Sn2GeTe3 (P-3m1) was studied in PET-OMat-S (machine-learned potential), where its unit cell volume (Z = 1) equals 185.0 Å³.